| Formula | Space group | Theory | Theoretical reach of empty surface states into the gap [eV] | Theoretical reach of filled surface states into the gap [eV] | Theoretical part of the gap that surface states fill [eV] |
|---|---|---|---|---|---|
| Cu2MgSiSe4 | Pmn21 | a search for surface states (r2SCAN+rVV10) | 0.00 | 0.00 | 0.00 |
| WSiO5 | C2/c | a search for surface states (r2SCAN) | 0.00 | 0.43 | 0.43 |